First-principles data

| compound | symmetry | system | method | remark | result |
|---|---|---|---|---|---|
| Sr2Bi2O7 | Imma | electrons | HSE06 with spin–orbit coupling | - | thermoelectric power at 600 K and a carrier density of 1e+18 cm⁻³ -433 μV/K; thermoelectric power at 600 K and a carrier density of 1e+19 cm⁻³ -241 μV/K; thermoelectric power at 600 K and a carrier density of 1e+20 cm⁻³ -86 μV/K |
| Ta2Rh2GaSb | I-42d | holes | HSE06 with spin–orbit coupling | - | thermoelectric power at 600 K and a carrier density of 1e+18 cm⁻³ 669 μV/K; thermoelectric power at 600 K and a carrier density of 1e+19 cm⁻³ 472 μV/K; thermoelectric power at 600 K and a carrier density of 1e+20 cm⁻³ 288 μV/K; thermoelectric power at 600 K and a carrier density of 1e+21 cm⁻³ 159 μV/K |
| CaBaSi | P4/nmm | hole carriers | HSE06 with spin–orbit coupling | - | thermoelectric power at 600 K and a carrier density of 1e+18 cm⁻³ -10 μV/K; thermoelectric power at 600 K and a carrier density of 1e+19 cm⁻³ 457 μV/K; thermoelectric power at 600 K and a carrier density of 1e+20 cm⁻³ 290 μV/K; thermoelectric power at 600 K and a carrier density of 1e+21 cm⁻³ 127 μV/K |
| ordered Mg<sub>0.5</sub>Hg<sub>0.5</sub>Te | Pmn2<sub>1</sub> | electrons in the conduction band | HSE06 with spin–orbit coupling | - | thermoelectric power at 600 K and a carrier density of 1e+18 cm⁻³ -310 μV/K; thermoelectric power at 600 K and a carrier density of 1e+19 cm⁻³ -137 μV/K; thermoelectric power at 600 K and a carrier density of 1e+20 cm⁻³ -45 μV/K |
| cubic K2LiAlF6 | Fm-3m | holes | r2SCAN with spin–orbit coupling | - | thermoelectric power at 600 K and a carrier density of 1e+18 cm⁻³ 869 μV/K; thermoelectric power at 600 K and a carrier density of 1e+19 cm⁻³ 671 μV/K; thermoelectric power at 600 K and a carrier density of 1e+20 cm⁻³ 472 μV/K; thermoelectric power at 600 K and a carrier density of 1e+21 cm⁻³ 273 μV/K |
| ordered Ba<sub>0.875</sub>Sr<sub>0.125</sub>TiO<sub>3</sub> | I4mm | electrons in the conduction band | HSE06 with spin–orbit coupling | - | thermoelectric power at 600 K and a carrier density of 1e+18 cm⁻³ -614 μV/K; thermoelectric power at 600 K and a carrier density of 1e+19 cm⁻³ -416 μV/K; thermoelectric power at 600 K and a carrier density of 1e+20 cm⁻³ -225 μV/K; thermoelectric power at 600 K and a carrier density of 1e+21 cm⁻³ -65 μV/K |
| AgTaO<sub>7</sub>Se<sub>2</sub> | Cmcm | electrons in the conduction band | r2SCAN with spin–orbit coupling | - | thermoelectric power at 600 K and a carrier density of 1e+18 cm⁻³ -714 μV/K; thermoelectric power at 600 K and a carrier density of 1e+19 cm⁻³ -516 μV/K; thermoelectric power at 600 K and a carrier density of 1e+20 cm⁻³ -318 μV/K; thermoelectric power at 600 K and a carrier density of 1e+21 cm⁻³ -132 μV/K |
| Pt<sub>3</sub>Ge | I4/mcm | electrons in the conduction band | HSE06 with spin–orbit coupling | - | thermoelectric power at 600 K and a carrier density of 1e+18 cm⁻³ 36 μV/K; thermoelectric power at 600 K and a carrier density of 1e+19 cm⁻³ 35 μV/K; thermoelectric power at 600 K and a carrier density of 1e+20 cm⁻³ 17 μV/K; thermoelectric power at 600 K and a carrier density of 1e+21 cm⁻³ -47 μV/K |
| LiB2N2H11 | P21/c | electrons | HSE06 with spin–orbit coupling | - | thermoelectric power at 600 K and a carrier density of 1e+18 cm⁻³ -707 μV/K; thermoelectric power at 600 K and a carrier density of 1e+19 cm⁻³ -509 μV/K; thermoelectric power at 600 K and a carrier density of 1e+20 cm⁻³ -313 μV/K; thermoelectric power at 600 K and a carrier density of 1e+21 cm⁻³ -128 μV/K |
| CsK<sub>2</sub>ScP<sub>2</sub>O<sub>8</sub> | P-3m1 | hole carriers | r2SCAN with spin–orbit coupling | - | thermoelectric power at 600 K and a carrier density of 1e+18 cm⁻³ 830 μV/K; thermoelectric power at 600 K and a carrier density of 1e+19 cm⁻³ 632 μV/K; thermoelectric power at 600 K and a carrier density of 1e+20 cm⁻³ 433 μV/K; thermoelectric power at 600 K and a carrier density of 1e+21 cm⁻³ 234 μV/K |
| AgInP2Se6 | P-31c | holes | HSE06 with spin–orbit coupling | - | thermoelectric power at 600 K and a carrier density of 1e+18 cm⁻³ 722 μV/K; thermoelectric power at 600 K and a carrier density of 1e+19 cm⁻³ 523 μV/K; thermoelectric power at 600 K and a carrier density of 1e+20 cm⁻³ 327 μV/K; thermoelectric power at 600 K and a carrier density of 1e+21 cm⁻³ 142 μV/K |
| SnZnCu<sub>2</sub>Te<sub>2</sub>Se<sub>2</sub> | Fmm2 | hole carriers | r2SCAN with spin–orbit coupling | The undoped crystal's own electrons and holes change the coefficient by 10 μV/K or more up to 10²⁰ per cm³ at 300 K, up to 10²⁰ at 600 K and up to 10²¹ at 900 K, and the second set's often at heavier doping and lower temperature too. Those values hang on the overlap, and on giving electrons and holes the same relaxation time. r2SCAN can close a real gap. HSE06 gives these bands a gap of 0.19 eV | thermoelectric power at 600 K and a carrier density of 1e+18 cm⁻³ 13 μV/K; thermoelectric power at 600 K and a carrier density of 1e+19 cm⁻³ 18 μV/K; thermoelectric power at 600 K and a carrier density of 1e+20 cm⁻³ 54 μV/K; thermoelectric power at 600 K and a carrier density of 1e+21 cm⁻³ 91 μV/K |